Calculated properties

| Crystal | Symmetry | Method | Result |
|---|---|---|---|
| Al2TeSe | C2 | HISS | volume of the unit cell 535.7 Å³; number of formula units Z 6 |
| B6P | R-3m | GGA-PBEsol | volume of the unit cell (hexagonal axes) 363.6 Å³; number of atoms in the cell 42; volume per atom 8.658 Å³ |
| K4P3 | Cmcm | PET-MAD-S 1.6 (machine-learned potential) | volume of the unit cell (Z = 4) 834.8 Å³ |
| MgSeO4 | Cmcm | GGA-PBE | volume of the unit cell 306.5 Å³; number of formula units Z 4; volume per atom 12.77 Å³ |